Simulation summary

formula  symmetry  theory  result
Ni5CuB2  Immm  DFT-r2SCAN  interband ε2 at 3 eV 12; interband ε2 at 5 eV 8.0
Ti3PdO  I4/mcm  DFT-r2SCAN  interband ε2 at 0.5 eV 55; interband ε2 at 0.75 eV 48; interband ε2 at 1 eV 38; interband ε2 at 1.25 eV 31; interband ε2 at 1.5 eV 26; interband ε2 at 2 eV 17